## Ba2 Ca1 O6 U1 (space group C2/m, No. 12), O vacancy (V(O)), 8j site at (0.04, 0.26, 0.31), most favorable growth conditions for the defect
r²SCAN with HSE06 band edges results
remark: further charges may be stable
defect formation energy at the valence band maximum (q = +2): -4.45 eV
defect formation energy at the valence band maximum (q = +1): -2.09 eV

## TaPtGa (space group F-43m), Si on Ga's site, in the growth that favours it most
r²SCAN with HSE06 band edges results
remark: further charges may be stable
defect formation energy at the valence band maximum (q = +1): -0.66 eV
defect formation energy at the valence band maximum (q = 0): 0.97 eV

## T-YTaO4 (space group I41/a), Ho on Y's site, in the growth that favours it most
r²SCAN with HSE06 band edges results
remark: further charges may be stable
defect formation energy at the valence band maximum (q = 0): 0.21 eV

## praseodymium oxytelluride (space group I4/mmm, No. 139), substitutional F impurity at the O site (F(O)), in the growth regime where the defect forms most readily
r²SCAN with HSE06 band edges results
defect formation energy at the valence band maximum (q = +1): -1.90 eV
defect formation energy at the valence band maximum (q = 0): 0.38 eV

## ordered Mg0.75Zn0.25Te (space group P-43m, No. 215), substitutional vanadium impurity at the Mg site, in the growth regime where the defect forms most readily
r²SCAN+rVV10 with HSE06 band edges results
defect formation energy at the valence band maximum (q = +3): 0.91 eV
defect formation energy at the valence band maximum (q = +2): 0.25 eV
defect formation energy at the valence band maximum (q = +1): -0.02 eV
defect formation energy at the valence band maximum (q = 0): 1.19 eV
defect formation energy at the valence band maximum (q = -1): 3.91 eV
defect formation energy at the valence band maximum (q = -2): 7.43 eV

## inverse spinel zinc orthostannate (space group P4122, No. 91), O vacancy (V(O)), Wyckoff position 8d at (0.01, 0.26, 0.76), chemical potential limit that minimizes the defect formation energy
r²SCAN with HSE06 band edges results
remark: further charges may be stable
defect formation energy at the valence band maximum (q = +2): -3.17 eV
defect formation energy at the valence band maximum (q = +1): -0.91 eV
defect formation energy at the valence band maximum (q = 0): 1.41 eV

## Ag3BiO3 (space group I41), Co on Bi's site, site 8b at 0.1 0.78 0.63, in equilibrium with the phases into which the crystal would decompose
r²SCAN with HSE06 band edges results
remark: further charges may be stable
defect formation energy at the valence band maximum (q = +2): 2.52 eV
defect formation energy at the valence band maximum (q = +1): 1.57 eV
defect formation energy at the valence band maximum (q = 0): 1.91 eV
defect formation energy at the valence band maximum (q = -1): 3.30 eV
defect formation energy at the valence band maximum (q = -2): 6.13 eV
defect formation energy at the valence band maximum (q = -3): 8.25 eV

## Sb2SeS2 (space group Pnma), Se vacancy, in the growth that favours it most
r²SCAN+rVV10 with HSE06 band edges results
remark: further charges may be stable; By its imaginary polar vibration the perfect crystal would distort at 0 K, and these numbers are for the undistorted form
defect formation energy at the valence band maximum (q = +2): 0.59 eV
defect formation energy at the valence band maximum (q = +1): 0.91 eV
defect formation energy at the valence band maximum (q = 0): 0.93 eV

## ordered Mg0.5Cd0.5Te (space group Cm, No. 8), substitutional Al impurity at the Mg site (Al(Mg)), Wyckoff site 2a, (x, y, z) = (0, 0, 0), atomic chemical potentials minimizing the defect formation energy
r²SCAN+rVV10 with HSE06 band edges results
defect formation energy at the valence band maximum (q = +1): -1.17 eV
defect formation energy at the valence band maximum (q = 0): 1.18 eV
defect formation energy at the valence band maximum (q = -1): 3.65 eV

## BaTa2O6 (space group P-31m), Ti on Ta's site, in the growth that favours it most
r²SCAN with HSE06 band edges results
remark: further charges may be stable
defect formation energy at the valence band maximum (q = 0): 1.86 eV
defect formation energy at the valence band maximum (q = -1): 2.90 eV
defect formation energy at the valence band maximum (q = -2): 8.29 eV

## ferroelectric orthorhombic zirconium dioxide, substitutional Mg impurity at the Zr site (Mg(Zr)), in the growth regime where the defect forms most readily
r²SCAN with HSE06 band edges results
remark: further charges may be stable
defect formation energy at the valence band maximum (q = 0): 3.02 eV
defect formation energy at the valence band maximum (q = -1): 4.46 eV
defect formation energy at the valence band maximum (q = -2): 5.59 eV

## strontium dialuminate (space group C2/c, No. 15), substitutional Li impurity at the Sr site (Li(Sr)), in the growth regime where the defect forms most readily
r²SCAN with HSE06 band edges results
remark: further charges may be stable
defect formation energy at the valence band maximum (q = 0): 2.64 eV
defect formation energy at the valence band maximum (q = -1): 4.31 eV

## Bi25GaO39 (space group P1), Bi vacancy, site 1a at 0.25 0.07 0.58, in the growth that favours it most
r²SCAN with HSE06 band edges results
remark: further charges may be stable
defect formation energy at the valence band maximum (q = +3): -0.12 eV
defect formation energy at the valence band maximum (q = +2): 0.05 eV
defect formation energy at the valence band maximum (q = +1): 1.44 eV
defect formation energy at the valence band maximum (q = 0): 2.58 eV
defect formation energy at the valence band maximum (q = -1): 4.32 eV
defect formation energy at the valence band maximum (q = -2): 5.51 eV

## Cd1 In4 P4 Se1 (space group R3m, No. 160), substitutional vanadium impurity at the In site, Wyckoff site 3a, (x, y, z) = (0, 0, 0.8), atomic chemical potentials minimizing the defect formation energy
r²SCAN+rVV10 with HSE06 band edges results
defect formation energy at the valence band maximum (q = +2): 1.58 eV
defect formation energy at the valence band maximum (q = +1): 1.44 eV
defect formation energy at the valence band maximum (q = 0): 1.53 eV
defect formation energy at the valence band maximum (q = -1): 3.09 eV

## enargite-type copper thiophosphate, substitutional Br impurity at the S site (Br(S)), 4b lattice site, (x, y, z) = (0.24, 0.67, 0.62), growth limit where this defect forms most easily
r²SCAN with HSE06 band edges results
defect formation energy at the valence band maximum (q = +1): 0.77 eV
defect formation energy at the valence band maximum (q = -1): 2.77 eV

## Ag1 Bi1 Cr2 O8 (space group I-4, No. 82), O interstitial (O(i)), μi fixed by the host's decomposition phases
r²SCAN with HSE06 band edges results
remark: By its imaginary polar vibration the perfect crystal would distort at 0 K, and these numbers are for the undistorted form
defect formation energy at the valence band maximum (q = +1): 1.20 eV
defect formation energy at the valence band maximum (q = 0): 2.33 eV
defect formation energy at the valence band maximum (q = -1): 4.52 eV
defect formation energy at the valence band maximum (q = -2): 5.66 eV